Calculated properties

Calculations on tetragonal AlInAs2(100) [zincblende (110)] covered by tetragonal NbP(001), fit 4 with r2SCAN+rVV10 yield a shortest distance across of 2.62 Å.
With r2SCAN, we obtain for MnCo5 in Cmmm a plasma frequency of 6.03 eV, a rms Fermi velocity of 4.84 ×10⁵ m/s, a resistivity times mean free path of 8.29 ×10⁻¹⁶ Ω m², a lowest plasma frequency of 5.52 eV, a highest plasma frequency of 6.34 eV and a resistivity times mean free path along best axis of 7.05 ×10⁻¹⁶ Ω m².
Calculations on antisite Ag on the Cd sublattice (AgCd) in wurtz-stannite AgCd2GaS4 (in the growth that favours it most) with r2SCAN with HSE06 band edges yield a formation energy with Fermi level at valence band top (charge +2) of 1.32 eV, a formation energy with Fermi level at valence band top (charge +1) of 0.83 eV, a formation energy with Fermi level at valence band top (charge 0) of 0.69 eV and a formation energy with Fermi level at valence band top (charge -1) of 1.43 eV.
Calculations on a-Zn20Ge10.4Sn9.6O60 with r2SCAN with HSE06's shift (remark: a learned potential made the glass) yield a refractive index at 633 nm of 1.946.
Calculations on C6H3F3 in C2/c, no. 15 (at 3 GPa) with HSE06+D3(BJ) yield a calculated smallest direct gap of 5.496 eV.
With HSE12s+SOC, we obtain for the ScPtAl (001) surface in Pnma, no. 62 (11.3 Å film) a work function of 3.6 eV.
Calculations on PbSnSeTe in R-3m, no. 166 with PET-OMat-S (machine-learned potential) yield a volume of 31 Å³/atom.
With PET-MAD-S 1.6 (machine-learned potential), we obtain for In3GaP3As in Pm, no. 6 a lowest optical phonon at the zone centre (negative if imaginary) of 58.46 cm⁻¹.